When Tl<sub>2</sub>CuMnCl<sub>6</sub> in I4/m, tetragonal is calculated with r2SCAN+U, the saturation magnetisation μ_0M_s is 0.19 T. We ran r²SCAN on CeEuCu<sub>4</sub>Si<sub>4</sub> in P4/mmm, tetragonal and found that its saturation magnetisation μ_0M_s is 0.43 T. We ran r2SCAN+rVV10 on La<sub>5</sub>S<sub>8</sub> in I-4, tetragonal and found that its saturation magnetisation μ_0M_s is 0.035 T and its electron spin polarisation at ε<sub>F</sub> is -100 %. We ran r2SCAN+U on Pb<sub>3</sub>PuO<sub>6</sub> in R-3, rhombohedral and found that its saturation magnetisation μ_0M_s is 0.14 T. When Ca<sub>2</sub>Ni<sub>9</sub>O<sub>13</sub> in C2/m, monoclinic is calculated with r2SCAN+U, the saturation magnetisation μ_0M_s is 0.50 T and the electron spin polarisation at ε<sub>F</sub> is 99 %. When Ba5Zn2Sn in I4/mcm is calculated with r²SCAN, the saturation magnetisation μ_0M_s is 0.025 T and the electron spin polarisation at ε<sub>F</sub> is 28 %. We ran r²SCAN on Ce<sub>5</sub>Cu<sub>19</sub>P<sub>12</sub> in P31m, trigonal and found that its saturation magnetisation μ_0M_s is 0.030 T and its electron spin polarisation at ε<sub>F</sub> is -7 %. We ran r²SCAN on Ag<sub>4</sub>Cu<sub>3</sub>F<sub>10</sub> in I4/mmm, tetragonal and found that its saturation magnetisation μ_0M_s is 0.16 T and its electron spin polarisation at ε<sub>F</sub> is -100 %. When Ba<sub>6</sub>InGe<sub>2</sub> in Immm, orthorhombic is calculated with r²SCAN, the saturation magnetisation μ_0M_s is 0.059 T and the electron spin polarisation at ε<sub>F</sub> is 18 %. When K<sub>3</sub>Ba<sub>2</sub>UO<sub>6</sub> in C2/m, monoclinic is calculated with r2SCAN+U, the saturation magnetisation μ_0M_s is 0.050 T. We ran r²SCAN on Ru2CeGe2 in I4/mmm and found that its saturation magnetisation μ_0M_s is 0.12 T and its electron spin polarisation at ε<sub>F</sub> is 32 %. In the lab, it shows a saturation moment per atom of 0.43 μB. We ran r²SCAN on V<sub>7</sub>Al in R-3m, rhombohedral and found that its saturation magnetisation μ_0M_s is 0.071 T and its electron spin polarisation at ε<sub>F</sub> is -10 %. When RhGeO<sub>4</sub> in I4<sub>1</sub>md, tetragonal is calculated with r²SCAN, the saturation magnetisation μ_0M_s is 0.20 T and the electron spin polarisation at ε<sub>F</sub> is -75 %. When Na<sub>2</sub>EuIO<sub>6</sub> in P2<sub>1</sub>/c, monoclinic is calculated with r²SCAN, the saturation magnetisation μ_0M_s is 0.54 T. When Ba<sub>2</sub>NpO<sub>4</sub> in I4/mmm, tetragonal is calculated with r²SCAN, the saturation magnetisation μ_0M_s is 0.26 T. When AuSiF<sub>6</sub> in P-1, triclinic is calculated with r2SCAN+rVV10, the saturation magnetisation μ_0M_s is 0.12 T. When CeMnBr6 in P-31m is calculated with r2SCAN+U+rVV10, the saturation magnetisation μ_0M_s is 0.22 T. We ran r²SCAN on UCo<sub>6</sub>Ge<sub>6</sub> in P6/mmm, hexagonal and found that its saturation magnetisation μ_0M_s is 0.19 T and its electron spin polarisation at ε<sub>F</sub> is 19 %. When Sr3CaCuCo3O12 in Pm, no. 6 is calculated with r2SCAN+U, the saturation magnetisation μ_0M_s is 0.41 T and the electron spin polarisation at ε<sub>F</sub> is -8 %. When Tl<sub>2</sub>PaI<sub>2</sub>Cl<sub>4</sub> in C2/m, monoclinic is calculated with r2SCAN+rVV10, the saturation magnetisation μ_0M_s is 0.036 T. We ran r2SCAN+rVV10 on Fr2KGdAt6 in Fm-3m and found that its saturation magnetisation μ_0M_s is 0.15 T. We ran r2SCAN+U on Fe7W(PO4)12 in P1 and found that its saturation magnetisation μ_0M_s is 0.13 T and its electron spin polarisation at ε<sub>F</sub> is -90 %. We ran r2SCAN+U on ZnCr<sub>3</sub>O(PO<sub>4</sub>)<sub>3</sub> in P2<sub>1</sub>/m, monoclinic and found that its saturation magnetisation μ_0M_s is 0.15 T. We ran r²SCAN on Pd<sub>3</sub>PtAg in C2/m, monoclinic and found that its saturation magnetisation μ_0M_s is 0.18 T and its electron spin polarisation at ε<sub>F</sub> is -55 %.